Q: What does r2SCAN give for monoclinic silver neptunium selenide Ag3NpSe4 (space group C2/m)?
A: The μ_Np is 3.09 Bohr magnetons.